First-principles data

Crystal & Space group & Functional & Result \\
\hline
Na2InGaTe4 & I-4, tetragonal & r²SCAN+rVV10 & hull distance 24 meV atom⁻¹; cohesion energy 2.94 eV/atom; ρ_calc 4.39 g/cm3; heat of formation with spin-orbit effects included -0.689 eV/atom \\
NaIr4P12 & Im-3, cubic & r2SCAN & N(EF) with SOC 0.45 per eV per atom; cohesive energy Ec including the spin-orbit interaction 4.66 eV/atom \\